DFT results

At the PBEsol+DMFT level, TaAlCo4 (F-43m) shows an electronic specific-heat coefficient γ of 24.330 mJ/(mol K²). According to DFT-r2SCAN, Ba4AuIn (C2/c) has an E_hull of 55 meV atom⁻¹, an E_coh of 2.78 eV/atom, a DOS at the Fermi level of 0.91 per eV per atom, an unrenormalized Sommerfeld coefficient γ0 of 12.84 mJ/(mol K²), a volumetric mass density of 5.24 g/cm^3 and a heat of formation with spin-orbit effects included of -0.457 eV/atom. According to DFT-r2SCAN, Ti4O3N (Pm-3m) has an E_hull of 207 meV atom⁻¹, an E_coh of 6.39 eV/atom, a DOS at the Fermi level of 0.58 per eV per atom, an unrenormalized Sommerfeld coefficient γ0 of 10.88 mJ/(mol K²) and a volumetric mass density of 5.44 g/cm^3. According to DFT-r2SCAN, Zr5CS5 (C2/m) has an E_hull of 62 meV atom⁻¹, an E_coh of 6.31 eV/atom, a DOS at the Fermi level of 0.28 per eV per atom, an unrenormalized Sommerfeld coefficient γ0 of 7.4 mJ/(mol K²) and a volumetric mass density of 5.16 g/cm^3. At the r2SCAN+rVV10 level, the copper osmium chloride CuOsCl₆ (C2/m) shows a vibrational entropy at 50 K of 38.4 J/(mol K), a vibrational entropy at 100 K of 97.6 J/(mol K), a vibrational entropy at 200 K of 197.6 J/(mol K), a vibrational entropy at 298 K of 268.0 J/(mol K), a vibrational entropy at 600 K of 401.6 J/(mol K) and a vibrational entropy at 1000 K of 502.4 J/(mol K). At the DFT-r2SCAN level, the W-Pd-Ag compound WPd₆Ag (P4/mmm) shows an E_hull of 9 meV atom⁻¹, an E_coh of 4.52 eV/atom, a DOS at the Fermi level of 0.33 per eV per atom, an unrenormalized Sommerfeld coefficient γ0 of 6.16 mJ/(mol K²), a volumetric mass density of 12.75 g/cm^3 and a heat of formation with spin-orbit effects included of -0.085 eV/atom. According to r2SCAN+rVV10, the cesium sodium sulfide CsNaS (P4/nmm) has a vibrational entropy at 50 K of 20.7 J/(mol K), a vibrational entropy at 100 K of 50.7 J/(mol K), a vibrational entropy at 200 K of 93.9 J/(mol K), a vibrational entropy at 298 K of 121.8 J/(mol K), a vibrational entropy at 600 K of 173.1 J/(mol K) and a vibrational entropy at 1000 K of 210.9 J/(mol K). At the r2SCAN+U level, the lanthanum copper iron oxide La₂CuFeO₆ (R3̄) shows a vibrational entropy at 50 K of 16 J/(mol K), a vibrational entropy at 100 K of 58 J/(mol K), a vibrational entropy at 200 K of 149 J/(mol K), a vibrational entropy at 298 K of 224 J/(mol K), a vibrational entropy at 600 K of 380 J/(mol K) and a vibrational entropy at 1000 K of 503 J/(mol K). At the PBEsol+DMFT level, the strontium iron rhodium arsenide SrFeRhAs₂ (F222) (F222 site ordering) shows an electronic specific-heat coefficient γ of 7.130 mJ/(mol K²). According to r2SCAN+rVV10, Ag2BrCl4 (C2/m) has an E_hull of 40 meV atom⁻¹, an E_coh of 2.33 eV/atom, a DOS at the Fermi level of 0.34 per eV per atom, an unrenormalized Sommerfeld coefficient γ0 of 5.67 mJ/(mol K²) and a volumetric mass density of 4.11 g/cm^3. At the r2SCAN+rVV10 level, GeVTe₃ (R3̄) shows an E_hull of 44 meV atom⁻¹, an E_coh of 3.61 eV/atom, a DOS at the Fermi level of 0.09 per eV per atom, an unrenormalized Sommerfeld coefficient γ0 of 1.10 mJ/(mol K²), a volumetric mass density of 5.97 g/cm^3 and a heat of formation with spin-orbit effects included of -0.306 eV/atom. According to r2SCAN+rVV10, laurionite-type BaOHI has a Cv(50 K) of 36.8 J/(mol K), a Cv(100 K) of 54.8 J/(mol K), a Cv(200 K) of 73.6 J/(mol K), a Cv(298 K) of 81.6 J/(mol K), a Cv(600 K) of 88.8 J/(mol K) and a Cv(1000 K) of 91.6 J/(mol K).